DFT results

HSE06 run on K6O7Ti2 [P21/c], carriers: electrons finished: electron mass in HSE06, in the lightest direction = 0.56 mₑ, electron mass in HSE06, in the heaviest direction = 0.64 mₑ, assured density-of-states mass of the electrons in HSE06 = 0.58 mₑ, complexity factor of the electrons in HSE06 = 1, assured complexity factor of the electrons in HSE06 = 1, least vertical distance from the electrons' band to the next, near its edge, in HSE06 = 1.16 eV